Calculated properties

HSE06 run on K3Pr2ErTe6 (No. 12) (remark: 4f levels left out) finished: calculated Eg = 1.89 eV